Sc₅ZrN₄ [C2/m, no. 12]; r²SCAN; volume of the unit cell: 282.6 Å³; number of formula units Z: 2
CoInO₄ [P2₁/c, no. 14]; HISS; volume of the unit cell (Z = 2): 120.3 Å³